compound & space group & theory & volume of the conventional unit cell (4 atoms) [Å³] \\
\hline
Au2PdSn & P-6m2 & r2SCAN meta-GGA & 82.98 \\